triclinic Ag₅Ga₂Sn₂ (P-1, No. 2); r²SCAN; hyperbolic window width: 0.00 eV; mean imaginary dielectric constant ε₂ due to interband transitions at wavelengths of 800 to 2500 nm: 54
orthorhombic RbAgHgTe₂ (Pnma, No. 62); HSE06+D3; net magnetization: 0.0 μ_B/atom
orthorhombic Sc₂SnSe (Pmmn, No. 59); r²SCAN; V_zz(Sn): 10.8 ×10²¹ V/m²; EFG asymmetry parameter η at the Sn site: 0.59; V_zz(Se): 2.45 ×10²¹ V/m²; EFG asymmetry parameter η at the Se site: 0.31
monoclinic VNi₆Ir₂ (C2/m, No. 12); r2SCAN + spin-orbit coupling; magnetocrystalline anisotropy energy per unit volume: 6.04 MJ/m³; E_MAE: 0.57 meV per magnetic atom; magnetocrystalline anisotropy field μ₀H_A: 37 T; magnetic hardness parameter κ: 6.73; theoretical maximum energy product: 33 kJ/m³; spin magnetization μ₀M: 0.41 T
orthorhombic SrAu₂GaSn (Imm2, No. 44); HSE03; frequency of the lowest Γ-point optical mode (negative values denote imaginary frequencies): 40.96 cm-1
monoclinic Ac₂WN₄ (C2/m, No. 12); r²SCAN; n(Ac 6d) per atom summed over filled states: 1.3; occupied Ac 6d band center relative to the valence band maximum: -2.37 eV; n(Ac 5f) per atom summed over filled states: 0.4; occupied Ac 5f band center relative to the valence band maximum: -1.89 eV; n(W 5d) per atom summed over filled states: 3.7; occupied W 5d band center relative to the valence band maximum: -3.37 eV
monoclinic Rb₃Tm₂BiTe₆ (C2/m, No. 12); r2SCAN+rVV10 shifted to the HSE06 gap (remark: 4f levels left out); photon energy hν at the 1 per micron onset of direct absorption: 2.98 eV; computed E_onset − E_g: 0.24 eV; photon energy hν at the 10 per micron onset of direct absorption: 2.98 eV; direct contribution to the absorption coefficient at 589 nm: 0.00 per μm; ideal solar cell efficiency for a 0.5 μm thick absorber with direct absorption only: 4.3 %
monoclinic AlICl₆ (P2₁, No. 4), titanium substitutional on aluminum, in equilibrium with the competing phases the host would decompose into; r2SCAN+rVV10 with HSE06 band edges; E_form at the VBM (q = +1): -0.06 eV; E_form at the VBM (q = 0): 1.69 eV; E_form at the VBM (q = -1): 3.11 eV
HgZnSe2 (P1), Cm order with 58% unlike pairs; PBEsol; a-axis lattice constant: 4.137 Å; unit-cell edge length b: 7.195 Å; c lattice constant: 7.245 Å; density ρ: 6.911 g/cm3; average nearest-neighbor distance: 2.497 Å
orthorhombic Y₅ScIn₆(011) slab (Immm, No. 71), In termination above Y; r²SCAN; workfunction: 3.5 eV
monoclinic Na₂NpPuCl₈ (P2/m, No. 10); r2SCAN+rVV10; formation energy relative to the convex hull: 75 meV per atom; energy of cohesion: 4.10 eV/atom; density ρ: 3.98 g/cm3
triclinic BaSb₂F₁₂ (P-1, No. 2), yttrium substitutional on barium, under the most favorable growth conditions for the defect; r2SCAN+rVV10 with HSE06 band edges; E_form at the VBM (q = +1): -3.17 eV; E_form at the VBM (q = -1): 7.20 eV
CeMg2Si2-type BaPd₂As₂(001) slab; r²SCAN; workfunction: 2.0 eV
monoclinic YMoSbO₇ (P2₁/c, No. 14); r2SCAN+rVV10; enthalpy of formation: -2.4 eV/atom
cubic V₄Co₂N (Fd-3m, No. 227); r²SCAN; net magnetization: 0.5 μ_B/atom
cubic Zr₃V₃N (Fd-3m, No. 227); r²SCAN; net magnetization: 0.0 μ_B/atom
Ti6C4Sb (Cmcm); r²SCAN; ħω_p (intraband, unscreened): 2.63 eV; lowest bare plasma energy over all polarisations: 2.01 eV; lowest plasmon energy: 20.54 eV; solar absorptance of an opaque sample: 49 %; VLT (10 nm film): 26 %; hyperbolic window width: 0.00 eV
tetragonal Cs₄TlSbCl₁₂ (I4₁/amd, No. 141); r2SCAN+rVV10; splitting of the top two valence bands: 0.00 eV
orthorhombic HgPb₂ZnSeTe₃ (Pmm2, No. 25); HSE06; computed direct gap E_g,dir: 0.846 eV
monoclinic La₂RhSi₂ (C2/m, No. 12); r²SCAN; elastic stiffness C46: -4.9 GPa
NbCoRuZn (F-43m); r²SCAN; reflectance at 450 nm: 58 %; reflectance at 550 nm: 54 %; reflectance at 633 nm: 56 %; reflectance at 650 nm: 55 %
monoclinic Pd₃Si (C2/m, No. 12); r²SCAN; enthalpy of formation: -0.5 eV/atom [measured: Pd3Si (Pnma): formation enthalpy = -253 kJ/mol (298 K)]
orthorhombic La₂(CN₂)NCl (Cmmm, No. 65), at 600 kelvin; r²SCAN; median group velocity of heat-carrying phonons along the direction of highest thermal conductivity: 1.9 km s⁻¹
trigonal InAl₃As₃Sb (P3m1, No. 156), neutral arsenic antisite on the antimony site, supercell size: 32 atoms, reference: pure elements; PBEsol; formation energy: -0.7 eV
triclinic Sr₁₆LaSc₇W₈O₄₈ (P-1, No. 2); r2SCAN+U (remark: the magnetic order is undecided); net magnetization: 0.1 μ_B/atom
beta-ZnP₂; r²SCAN; temperature coefficient of the band gap at 300 K: -0.27 meV/K; band gap ZPR: -64 meV; ΔE_g at 300 K relative to the static-lattice gap: -114 meV; ΔE_g (0 K → 300 K): -50 meV; average electronic contribution to the dielectric constant: 9.10
rhombohedral LiBe₃NOF₈ (R3, No. 146); HSE06+D3; computed smallest direct gap: 4.81 eV; density ρ: 1.64 g/cm3; decomposition energy ΔE_d (compound minus competing phases): 37 meV per atom
LaBiO2Te (I4mm); r²SCAN; position of the strongest infrared absorption band: 249 cm-1; integrated IR intensity (strongest peak): 3511 km/mol; infrared intensity sum: 5934 km/mol; highest longitudinal-optic (LO) polar mode frequency: 495 cm-1
triclinic AgCu₃In(001) slab (P-1, No. 2), t_film = 18.2 Å; HSE06; computed band gap E_g: 0.0 eV
orthorhombic WRuCoNi (Pmmm, No. 47), ε_biax = +3% in the (001) plane, all other strains zero; PBEsol; frequency of the lowest Γ-point optical mode (negative values denote imaginary frequencies): 84.36 cm-1
non-crystalline Al₂MgO₄, hafnium substitutional on aluminum; HSE06 (remark: this method missed its lab check; a learned potential made the glass); standard deviation of the site distribution of vertical levels for the 0 to +1 transition, referenced to the valence band top: 0.49 eV; standard deviation of the site distribution of vertical levels for the -1 to 0 transition, referenced to the valence band top: 0.31 eV
ScRhZn4 (F-43m), -1.2% uniaxial strain along [001]; HSE06; computed band gap E_g: 0.5 eV